Simulation summary

Task: estimate the r²SCAN+D3(BJ) result for SrBa₂Br₆ (P6̄2m).
Answer: cell volume V (Z = 1) 289.8 Å³

Task: estimate the DFT (r2SCAN) result for Sr₂BaS₃ (Immm).
Answer: unit-cell volume (Z = 2) 372.6 Å³ and volume per atom 31.05 Å³